First-principles data

- Fr2TiF5 in Pmmm: HSE06 computed bandgap energy 3.15 eV
- rhombohedral Cl6GeK2Mg in R-3, no. 148: DD-r2SCANH computed bandgap energy 5.69 eV
- rhombohedral Fe2MgO6Pd in R3, no. 146: HSE06 computed bandgap energy 2.82 eV
- Y5PAs4 in Immm, +2.4% biaxial strain in the (001) plane: PBEsol computed bandgap energy 0.00 eV
- tetragonal Br2Cl4K2V in I4/m, no. 87: HSE06 computed bandgap energy 2.09 eV
- tetragonal AlCd2LiSe4 in I-4, no. 82, at a pressure of 4 GPa: HLE16 computed bandgap energy 3.03 eV
- tetragonal AlBeGaTe4 in I-4, no. 82, biaxial ε∥ = +0.8%, (001) plane: TASK computed bandgap energy 1.84 eV
- monoclinic Ag7S6Ta in Cm, no. 8: HSE06 computed bandgap energy 1.66 eV